First-principles data

At the PBE level, NaKH₄N₂ [No. 6] shows a unit cell volume of 103.9 Å³ and a number of formula units Z of 1.
At the r²SCAN level, ZrTa2N4 [C2/m] shows a unit-cell volume (14 atoms) of 171.9 Å³.
At the r²SCAN+rVV10 level, Sc₂Cs₃Br₉ [No. 194] shows a unit cell volume of 958.2 Å³, a number of atoms in the cell of 28 and a volume per atom of 34.22 Å³.
At the PET-OMat-S (machine-learned potential) level, TlCo₃N [No. 221] shows a unit-cell volume (Z = 1) of 58.86 Å³.
According to revPBE+D3, VAgRb₂S₄ [No. 70] has a cell volume of 1740 Å³ and a number of formula units Z of 8.
According to HSE06, MgTlInSnS4 [I222] has a unit cell volume of 410.8 Å³, a number of formula units Z of 2 and a volume per atom of 25.67 Å³.
According to PBEsol, AgCoBa₂N₂ [No. 47] has a cell volume V (Z = 1) of 117.5 Å³.
At the PBEsol level, InZnFe₆N₂ [No. 225] shows a volume of the conventional unit cell of 428.0 Å³ and a number of atoms in the cell of 40.
According to r²SCAN, AlCa₂O₄ [No. 139] has a unit cell volume (14 atoms) of 160.4 Å³.
At the LDA level, MoAs [P63/mmc] shows a volume of the unit cell of 124.3 Å³, a number of atoms in the cell of 8 and a volume per atom of 15.54 Å³.
According to r²SCAN+rVV10, SnAuYTe₃ [No. 63] has a volume of the conventional unit cell (Z = 4) of 689.3 Å³.
At the r²SCAN level, MgCa₃Ba₄Ge₄ [No. 6] shows a volume of the conventional unit cell of 385.6 Å³ and a number of atoms in the cell of 12.
At the r²SCAN level, Co13Ir2Pd2B2 [P2/m] shows a cell volume V of 217.0 Å³ and a number of formula units Z of 1.
According to r²SCAN, Fe₃V₄La₃ [No. 164] has a unit cell volume (Z = 2) of 431.0 Å³.
At the PBEsol level, GaNi₂In [No. 123] shows a unit-cell volume of 53.64 Å³ and a number of formula units Z of 1.
According to PBEsol, Ga₄ScHfLa₂ [No. 123] has a unit-cell volume of 171.5 Å³ and a number of formula units Z of 1.